{"formula": "Nb₃Cu", "sg": "Pm3̄m", "xc": "r²SCAN", "cell volume (4 atoms) [Å³]": 65.98, "volume per atom [Å³]": 16.50}
{"formula": "GaSc₂N₃", "sg": "P3m1", "xc": "PET-OMAD-S (machine-learned potential)", "cell volume V (Z = 1) [Å³]": 79.53}
{"formula": "MoAs2", "sg": "C2/m", "xc": "LDA", "unit cell volume (Z = 4) [Å³]": 195.4, "volume per atom [Å³]": 16.28}
{"formula": "hexagonal niobium diboride", "xc": "r²SCAN", "volume of the conventional unit cell (3 atoms) [Å³]": 27.70}